{"formula": "Li₂PbGeSe₄", "sg": "No. 121", "xc": "SevenNet-l3i5 (machine-learned potential)", "cell volume V [Å³]": 396.5, "number of atoms in the cell": 16}
{"formula": "LiSr₄B₃N₆", "sg": "No. 229", "xc": "HSE06", "cell volume V [Å³]": 413.5, "number of formula units Z": 2, "volume per atom [Å³]": 14.77}
{"formula": "Li₅Ni₂H₁₃ (lithium nickel hydride)", "sg": "No. 123", "xc": "r2SCAN", "cell volume V [Å³]": 161.8, "number of formula units Z": 1, "volume per atom [Å³]": 8.090}
{"formula": "Hg₄STe₃", "sg": "No. 156", "xc": "PET-MAD-S 1.6 (machine-learned potential)", "cell volume V [Å³]": 265.4, "number of formula units Z": 1, "volume per atom [Å³]": 33.17}